Calculated properties

When Pd substituting for Ni (site 1 of 5) in CrFeNi14 (P4/mmm) (1 in 28) is calculated with r2SCAN+rVV10, the electronic density of states near the Fermi level (within about 0.4 eV) is 1.074 states/eV per atom, the electron spin polarization in an energy window around E<sub>F</sub> is -43.08 %, the total spin magnetic moment of the cell is 30.67 Bohr magnetons and the maximum site-projected spin moment is 3.190 Bohr magnetons.
When Rh<sub>6</sub>NbHf (P-6m2) is calculated with DFT-r2SCAN, the absolute value of eQV_zz/h at the niobium nucleus is 10.7 MHz and the highest-frequency Nb NQR line is 1.79 MHz.